First-principles data

crystal, space group, theory, remark, result
amorphous Fe74B16Si10, -, r2SCAN meta-GGA, a learned potential made the glass, density 7.05 g/cm³
ZnAlON, Pca21, r²SCAN+rVV10, -, density 4.64 g/cm³; energy above competing phases 9 meV/atom; cohesive energy 4.99 eV/atom
Ta2Te, P4/nmm, DFT-LDA, -, density 13.15 g/cm³; energy above competing phases -8 meV/atom; states at Fermi level 0.80 per eV per atom
ordered LiScSe1.5Te0.5, C2, r2SCAN meta-GGA, -, density 3.448 g/cm³; mean distance to the nearest neighbour 2.602 Å; lattice constant a 13.47 Å; lattice constant b 6.130 Å; lattice constant c 6.130 Å; β of the conventional cell 117.0 °
Al17O21N3, P1, r2SCAN meta-GGA, -, density 3.70 g/cm³; energy above competing phases 52 meV/atom; cohesive energy 6.31 eV/atom
ordered NaIn0.5Al0.5S2, I-4, r²SCAN+rVV10, -, density 2.75 g/cm³; energy above competing phases 36 meV/atom; cohesive energy 3.85 eV/atom
Cl12Rb4RhS, P4/mmm, r²SCAN+rVV10, -, density 3.20 g/cm³
V5B6, Cmmm, r2SCAN meta-GGA, -, density 5.59 g/cm³; energy above competing phases 4 meV/atom; cohesive energy 6.39 eV/atom; states at Fermi level 0.34 per eV per atom